| Compound | Symmetry | System | Theory | Result |
|---|---|---|---|---|
| CeAuSbBi | Pmm2 | - | DFT (PBEsol) | heat of formation -0.63 eV/atom |
| C<sub>20</sub>H<sub>8</sub>CoN<sub>6</sub>S<sub>8</sub> | P-1 | - | r2SCAN+rVV10 | hole effective mass at 4° from the b axis 4.8 mₑ; hole mass 12° off the ab-plane normal 20 mₑ |
| Mo-Pt-In compound MoPt<sub>9</sub>In<sub>2</sub> | P4/mmm | Zn<sub>Pt</sub> (site 3 of 4), 1 in 18 | r2SCAN+SOC | ΔE<sub>sub</sub> -0.01 eV |
| BaMgIr | P4/nmm | - | r2SCAN meta-GGA | free-carrier plasma energy without interband screening 4.07 eV; lowest unscreened intraband plasma energy over electric-field directions 2.82 eV; energy of the lowest-lying plasmon 8.45 eV; solar absorptance α<sub>s</sub> (opaque) 48 %; light transmittance τ<sub>v</sub> of a 10 nm layer 25 %; hyperbolic bandwidth 0.10 eV |